Simulation summary

NaInI₂O₆ [Pc] was studied in PBEsol, where its volume of the conventional unit cell equals 429.6 Å³, its number of formula units Z equals 2 and its volume per atom equals 21.48 Å³.